Computed values

Be₄CrMo [P3̄m1, #164] by DFT (PBE) => cell volume V (Z = 2) 116.6 Å³
CuAu-ordered AsGa₂P by r2SCAN+rVV10 => unit-cell volume 85.23 Å³, number of formula units Z 1
RbLiSb2O6 [P-31m] by DFT (r2SCAN) => conventional cell volume 160.4 Å³, number of formula units Z 1
ordered InTe₀.₇₅S₀.₂₅ [Pm, #6] by DFT (PBEsol) => unit cell volume (8 atoms) 229.1 Å³
Ge₃P₈Sn₃ [R3, #146] by DFT (r2SCAN) => cell volume V (hexagonal axes) 950.8 Å³, number of formula units Z 3, volume per atom 22.64 Å³
GaS [R-3m] by DFT (LDA) => unit cell volume (hexagonal axes, Z = 6) 250.3 Å³
TiTaCo [Fmmm] by EAM (force field) => volume of the unit cell 374.0 Å³, number of atoms in the cell 24
AgLa₂LiO₂Se₂ [P4̄m2, #115] by MACE-MPA-0 (machine-learned potential) => volume of the conventional unit cell (Z = 1) 157.1 Å³
Ga₆La₂Ni [Fm3̄m, #225] by MACE-MPA-0 (machine-learned potential) => volume of the conventional unit cell 720.6 Å³, number of atoms in the cell 36
D022 Ni₃V by DFT (PBE) => unit cell volume (8 atoms) 89.84 Å³
thallium(I) hexafluoroantimonate (TlSbF₆) [R3̄, #148] by r2SCAN+rVV10 => conventional cell volume (hexagonal axes, Z = 3) 369.1 Å³, volume per atom 15.38 Å³
Cu2ZnGeTe2S2 [P1] by DFT (r2SCAN) => volume of the conventional unit cell 180.2 Å³, number of atoms in the cell 8
pyrite-type platinum diantimonide [Pa3̄, #205] by DFT (r2SCAN) => cell volume 274.8 Å³, number of atoms in the cell 12
Mo₂Nb₂O₁₁ [C2/m, #12] by r2SCAN+rVV10 => cell volume V (30 atoms) 391.5 Å³
RbNaPuCl6 [P-31c] by r2SCAN+rVV10 => cell volume (18 atoms) 583.7 Å³, volume per atom 32.43 Å³
Co₄Fe₂HfMn [I4/mmm, #139] by DFT (r2SCAN) => volume of the unit cell 201.9 Å³, number of formula units Z 2
palladium monotelluride (PdTe) [Fm3̄m, #225] by rSCAN => volume of the conventional unit cell 173.1 Å³, number of formula units Z 4, volume per atom 21.63 Å³
delafossite CuInO2 [R-3m] by r2SCAN+rVV10 => cell volume (hexagonal axes, 12 atoms) 162.6 Å³
Pt₅Sn [C2/m, #12] by AM05 => volume of the unit cell (Z = 2) 187.4 Å³
HfMg₂O₆Zr [P4/mmm, #123] by DFT (r2SCAN) => volume of the conventional unit cell 134.6 Å³, number of formula units Z 1
AlCu₂PdSc₄ [R3̄m, #166] by DFT (r2SCAN) => volume of the unit cell (hexagonal axes, Z = 3) 428.9 Å³
CsSCN [Pnma] by r2SCAN+rVV10 => unit cell volume (16 atoms) 407.0 Å³
1T-tantalum disulphide [P3̄m1, #164] by optB86b-vdW => conventional cell volume (3 atoms) 57.57 Å³
Fe5Pt [Cmmm] by DFT (r2SCAN) => unit-cell volume (12 atoms) 150.5 Å³
SnTa₂ [I4/mmm, #139] by DFT (r2SCAN) => conventional cell volume (6 atoms) 113.8 Å³
LaS₆SbTi [P1̄, #2] by r2SCAN+rVV10 => volume of the unit cell (Z = 8) 1617 Å³, volume per atom 22.46 Å³
elpasolite BiF₆KRb₂ by DFT (PBEsol) => cell volume (40 atoms) 849.3 Å³
PbAl2SnO6 [P4/mmm] by DFT (r2SCAN) => cell volume 103.6 Å³, number of formula units Z 1, volume per atom 10.36 Å³
Hf₂RhV₂ [I4/mmm, #139] by DFT (r2SCAN) => unit cell volume 167.9 Å³, number of atoms in the cell 10
pyrite-type SiP2 [Pa-3] by PET-MAD-S 1.6 (machine-learned potential) => unit cell volume 188.2 Å³, number of formula units Z 4
Cl₅Na₄Tl [Immm, #71] by vdW-DF-cx => volume of the conventional unit cell 504.3 Å³, number of formula units Z 2, volume per atom 25.22 Å³
CdMg₂Te₄Zn [P4̄m2, #115] by LDA+U => unit cell volume 249.0 Å³, number of formula units Z 1